Computed values

compound; space group; system; theory; energy of cleavage [J m-2]
ordered W0.5Mo0.5S0.5Se1.5; P21/m; 2D sheet, number of layers: 4; HSE06+D3; 0.39
BiSeI (bismuth selenoiodide); P21/m; 2D sheet, layer count 1; PET-OMat-S+D3(BJ) (machine-learned potential); 0.23
ordered W0.5Mo0.5Te2; Cmm2; 2D sheet, number of layers: 2; r2SCAN+rVV10; 0.34
HgNO3I; Pnma; sheet, 1 layer; r2SCAN+D3(BJ); 0.19
Ti2Sn3S4Se6; Cm; sheet, 1 layer; r2SCAN+D3(BJ); 0.33
CaPb2Br6; C2/m; sheet, 1 layer; DFT-LDA; 0.18
CuC2NH2Br; P-1; 2D sheet, layer count 1; rVV10; 0.32
MgMoO4; C2/c; sheet, 1 layer; rVV10; 0.43